First-principles data

We ran GGA-PBE on cubic LiSc₂Al [Fm3̄m] and found that its volume of the conventional unit cell (Z = 4) is 321.0 Å³.
We ran GGA-PBE on rhombohedral SO₃ (sulfur trioxide) [R3̄c] and found that its volume of the conventional unit cell (hexagonal axes, 24 atoms) is 194.4 Å³.
We ran r²SCAN on tetragonal Sr₂Pt₄CuSb₃ [P4̄m2] and found that its volume of the conventional unit cell (Z = 1) is 220.5 Å³ and its volume per atom is 22.05 Å³.
We ran vdW-DF2 on monoclinic W₂S₃Se [Pm] and found that its volume of the conventional unit cell is 124.8 Å³, its number of formula units Z is 1 and its volume per atom is 20.80 Å³.
When ZnGeO3 [Pnma] is calculated with r²SCAN, the volume of the conventional unit cell (20 atoms) is 186.2 Å³.
When L12 scandium trialuminide is calculated with GGA-PBEsol, the volume of the conventional unit cell is 67.66 Å³, the number of formula units Z is 1 and the volume per atom is 16.92 Å³.
We ran PET-OMat-S (machine-learned potential) on tetragonal W₄NbC₅ [I4/mmm] and found that its volume of the conventional unit cell is 214.2 Å³ and its number of atoms in the cell is 20.
We ran HSE on rhombohedral CrVO₃ [R3̄] and found that its volume of the conventional unit cell (hexagonal axes, Z = 6) is 295.2 Å³.
When hexagonal Zr₄CuSnC₂ [P6̄m2] is calculated with GGA-PBEsol, the volume of the conventional unit cell is 132.5 Å³, the number of formula units Z is 1 and the volume per atom is 16.56 Å³.
We ran SevenNet-0 (machine-learned potential) on tetragonal Cu₂InBTe₄ [I4̄] and found that its volume of the conventional unit cell is 423.1 Å³ and its number of formula units Z is 2.
When tetragonal Cd₃PbS₃Se [P4/mmm] is calculated with r²SCAN, the volume of the conventional unit cell is 181.2 Å³ and the number of atoms in the cell is 8.
We ran SevenNet-l3i5 (machine-learned potential) on LaFeO3 [Pm-3m] and found that its volume of the conventional unit cell is 61.89 Å³, its number of formula units Z is 1 and its volume per atom is 12.38 Å³.